Calculated properties

Ag3PSe4 (Pmn21), Ge substituting for P, 1 in 4 by r²SCAN+D3(BJ) → substitution energy E$_{sub}$ -0.21 eV
orthorhombic Mg$_{2}$Cu (Fddd, orthorhombic) by DFT-r2SCAN → mean phonon frequency ⟨ω⟩ for Mg atoms 209 cm^-1, mean phonon frequency ⟨ω⟩ for Cu atoms 135 cm^-1
Pnna GeAsSe(001) on Ia-3 Y2O3(110) by r²SCAN+rVV10 → work of interfacial separation 0.39 J/m^2, shortest nearest-neighbor distance across the interface 2.65 Å, interface dipole Δ 0.57 eV
C20H20N4O6S2 (P-1) by r²SCAN+rVV10 → number of 2p electrons per nitrogen atom in filled states 3.9, occupied N 2p band centre relative to the VBM -6.05 eV, number of 3p electrons per sulfur atom in filled states 1.5, occupied S 3p band centre relative to the VBM -6.71 eV
cubic lithium zinc nitride (F-43m, cubic) by DFT-r2SCAN → strongest IR peak position 344 cm^-1, integrated molar absorption coefficient of the strongest IR band 1173 km/mol, total integrated IR intensity 2103 km/mol, maximum polar-mode LO frequency ω$_{LO}$ 614 cm^-1
tetragonal Sr$_{2}$Cu$_{2}$TeSeF$_{2}$ (P4mm, tetragonal) by DFT-r2SCAN → basal-plane hole effective mass 0.54 m_0
TiMnRuSb (F-43m) by DFT-r2SCAN → C$_{11}$ 381 GPa, C$_{12}$ 136 GPa, C$_{44}$ 116 GPa
Cmcm NiB(010) on F-43m ScPdSb(100) by r²SCAN+rVV10 → shortest nearest-neighbor distance across the interface 2.10 Å, interface dipole Δ 1.26 eV
rhombohedral AgAl$_{4}$ (R-3m, rhombohedral) by DFT-r2SCAN → density of states N(E) averaged over approximately E$_{F}$ ± 0.2 eV 0.291 states/eV per atom, orientationally averaged unscreened plasma frequency 8.726 eV, ħω_p,ab 8.837 eV, bare c-axis plasma frequency ω$_{p}$,c 8.500 eV, orientationally averaged ρλ figure of merit 8.423 10⁻¹⁶ Ω m², bulk resistivity × MFP, basal plane 8.295 10⁻¹⁶ Ω m²
monoclinic Pt$_{13}$In$_{9}$ (C2/m, monoclinic) by DFT-r2SCAN → Pt 5d projected DOS at the Fermi level (states/eV per Pt atom) 0.27, In 5s projected DOS at the Fermi level (states/eV per In atom) 0.052, In 5p projected DOS at the Fermi level (states/eV per In atom) 0.27
orthorhombic CoNiGa$_{3}$ (Imma, orthorhombic) by DFT-r2SCAN → average Bader volume of Co 12.5 Å^3, average Bader volume of Ni 12.9 Å^3, average Bader volume of Ga 14.1 Å^3
PdPt6Sb2 (Immm) by DFT-r2SCAN → interband ε$_{2}$ at 0.5 eV 69, interband ε$_{2}$ at 0.75 eV 51, interband ε$_{2}$ at 1 eV 40, interband ε$_{2}$ at 1.25 eV 31, interband ε$_{2}$ at 1.5 eV 27, interband ε$_{2}$ at 2 eV 18